First-principles data

formula & symmetry & method & result \\
\hline
Ca$_3$MgGe$_4$O$_{12}$ & Pm, No. 6 & DFT (PBEsol) & unit cell volume (Z = 1) 203.5 Å³; volume per atom 10.17 Å³ \\
Ge$_2$Sn$_3$SiC$_6$ & P1, No. 1 & DFT (PBEsol) & unit cell volume (Z = 1) 165.3 Å³ \\
Ga$_5$GeP$_3$S & C222$_1$, No. 20 & r2SCAN meta-GGA & unit-cell volume 837.6 Å³; number of formula units Z 4 \\
C$_8$H$_3$B$_2$Br$_4$MnO$_3$ & P$\bar{1}$, No. 2 & r2SCAN+rVV10 & volume of the unit cell (42 atoms) 693.8 Å³ \\
CaBe2N2 & P-3m1 & PET-MAD-S 1.6 (machine-learned potential) & volume of the unit cell 45.59 Å³; number of formula units Z 1 \\
K2AgAuO4 & P-1 & SevenNet-l3i5+D3(BJ) (machine-learned potential) & cell volume (Z = 1) 124.9 Å³ \\
CdTlSbTe & R3m, No. 160 & r2SCAN meta-GGA & unit cell volume (hexagonal axes) 438.5 Å³; number of formula units Z 3 \\
PtTe2 & P-3m1 & SevenNet-l3i5 (machine-learned potential) & cell volume V (Z = 1) 78.40 Å³ \\
NbTi$_3$Si$_8$ & Pmm2, No. 25 & PET-OMAD-S (machine-learned potential) & conventional cell volume (12 atoms) 168.9 Å³ \\
rhombohedral ScF$_3$ & R$\bar{3}$c, No. 167 & DFT (PBEsol) & unit cell volume (hexagonal axes) 389.9 Å³; number of atoms in the cell 24 \\
Fe$_3$Pt$_4$Al & P4/mmm, No. 123 & r2SCAN meta-GGA & cell volume V 112.3 Å³; number of formula units Z 1; volume per atom 14.04 Å³ \\
AgSi$_2$BP$_4$ & I$\bar{4}$2m, No. 121 & HSEsol & volume of the unit cell 265.8 Å³; number of atoms in the cell 16 \\